Simulation summary

According to r2SCAN, intermetallic Mn3Fe2Co2 (Fmmm) has a conventional cell volume of 358.0 Å³ and a number of atoms in the cell of 28. At the r2SCAN+U level, ferric arsenate (P3121) shows a unit-cell volume of 265.3 Å³ and a number of formula units Z of 3. According to r2SCAN, Co13Ni10B6 (Fm-3m) has a cell volume V of 1115 Å³ and a number of formula units Z of 4. At the r2SCAN level, Zr2HfTaC2N2 (C2/m) shows a unit cell volume (32 atoms) of 383.2 Å³.